Calculated properties

Within r2SCAN, PdZnO2 (P42/mmc, tetragonal) is found to have a volume of the conventional unit cell of 97.84 Å³ and a number of formula units Z of 2.